Computed values

r²SCAN gives tetragonal ordered RhIn0.2Al0.8 (P4/mmm) a cell volume (10 atoms) of 138.7 Å³ and a volume per atom of 13.87 Å³. r²SCAN+rVV10 gives orthorhombic PdC (Cmmm) a cell volume (Z = 4) of 123.2 Å³ and a volume per atom of 15.40 Å³. r²SCAN predicts that TiIrAl2 (I-4m2) has a cell volume of 117.5 Å³ and a number of formula units Z of 2. GGA-PBEsol predicts that tetragonal NbZrN2 (P4/mmm) has a cell volume of 44.46 Å³ and a number of formula units Z of 1. MACE-MPA-0 (machine-learned potential) predicts that hexagonal InAu2La3Mg3 (P-62m) has a cell volume of 237.0 Å³ and a number of formula units Z of 1. WC gives K2CdSiSe4 (I-42m) a cell volume of 503.6 Å³ and a number of atoms in the cell of 16. BLYP predicts that wurtzite AlN (P63mc) has a cell volume (4 atoms) of 43.22 Å³. GGA-PBE predicts that hexagonal BP (P-6m2) has a cell volume of 20.84 Å³ and a number of formula units Z of 1. r²SCAN gives trigonal W2HfO6 (P-31m) a cell volume of 103.6 Å³ and a number of atoms in the cell of 9. r²SCAN predicts that hexagonal antiperovskite Ba3NaN has a cell volume of 436.1 Å³ and a number of formula units Z of 2. PET-OMat-S (machine-learned potential) gives rock-salt BaO (Fm-3m) a cell volume of 176.6 Å³ and a number of formula units Z of 4. r²SCAN gives rhombohedral NiSrH6 (R-3m) a cell volume (hexagonal axes, Z = 3) of 224.8 Å³ and a volume per atom of 9.369 Å³. r²SCAN gives rhombohedral ZrGa2NiN4 (R-3m) a cell volume (hexagonal axes, Z = 3) of 274.3 Å³. PET-MAD-S 1.6 (machine-learned potential) gives monoclinic Mo2W2Ge3Si5 (Pm) a cell volume of 167.3 Å³ and a number of formula units Z of 1. r²SCAN gives hexagonal FeCa6N5 (P63/mcm) a cell volume (24 atoms) of 407.0 Å³. r²SCAN predicts that rhombohedral Zn5HgS4Te2 (R3) has a cell volume (hexagonal axes, 36 atoms) of 842.8 Å³. MACE-MPA-0 (machine-learned potential) predicts that SrCaCd2 (Fm-3m) has a cell volume (16 atoms) of 501.9 Å³. GGA-PBE predicts that triclinic Sn2Hf2TeS3Se4 (P1) has a cell volume of 414.5 Å³ and a number of formula units Z of 1. GGA-PBEsol predicts that cubic Ti2ZrH4 (Fd-3m) has a cell volume of 524.2 Å³, a number of formula units Z of 8 and a volume per atom of 9.360 Å³. MS0 gives rhombohedral Ge5C3 (R3m) a cell volume (hexagonal axes, 24 atoms) of 361.4 Å³. r²SCAN+U predicts that orthorhombic WMnTbO6 (Pna21) has a cell volume of 419.0 Å³ and a number of atoms in the cell of 36. r²SCAN gives tetragonal AgSbH6 (I4/mmm) a cell volume (16 atoms) of 205.5 Å³. r²SCAN+U predicts that orthoferrite FeYbO3 (Pnma) has a cell volume (20 atoms) of 220.8 Å³. GGA-PBEsol predicts that monoclinic Sn2Ge5Si (Pm) has a cell volume of 403.0 Å³ and a number of formula units Z of 2. r²SCAN predicts that RuCu2Al4 (Cmmm) has a cell volume of 200.1 Å³ and a number of formula units Z of 2. SCAN gives rhombohedral Ti8C5 (R-3m) a cell volume (hexagonal axes, 39 atoms) of 480.6 Å³ and a volume per atom of 12.32 Å³. r²SCAN+D3(BJ) gives tetragonal Nb2S (P4/nmm) a cell volume of 101.4 Å³ and a number of formula units Z of 2. SCAN gives monoclinic NiCo2Fe (C2/m) a cell volume (8 atoms) of 87.86 Å³. GGA-PBEsol gives tetragonal Ti4N5 (I4/m) a cell volume of 179.3 Å³ and a number of atoms in the cell of 18. GGA-PBE predicts that Pb2O(TeO3) (C2/m) has a cell volume of 581.6 Å³ and a number of atoms in the cell of 28. HSE gives monoclinic Au2NaKCs2As2 (Pm) a cell volume of 274.4 Å³, a number of formula units Z of 1 and a volume per atom of 34.30 Å³. r²SCAN gives rhombohedral IrFeF6 (R-3) a cell volume (hexagonal axes) of 296.4 Å³ and a number of formula units Z of 3.